First-principles data

r²SCAN predicts that CsKMgF$_{4}$ (I4mm) has an energy above the convex hull of 24 meV per atom, an atomisation energy per atom of 4.31 eV/atom and a mass density of 3.77 g/cm³.
r²SCAN gives lanthanum gallogermanate (P321) an energy above the convex hull of 0.0 meV per atom, an atomisation energy per atom of 5.67 eV/atom and a mass density of 5.93 g/cm³.
r²SCAN gives Cd$_{6}$PdO$_{8}$ (Fm$\bar{3}$m) an energy above the convex hull of 0.0 meV per atom, an atomisation energy per atom of 3.35 eV/atom and a mass density of 7.47 g/cm³.
r2SCAN+rVV10 gives Ga2TeSe4 (I4/m) an energy above the convex hull of 0.0 meV per atom, an atomisation energy per atom of 3.28 eV/atom, a mass density of 5.36 g/cm³ and a formation energy with SOC of -0.509 eV/atom.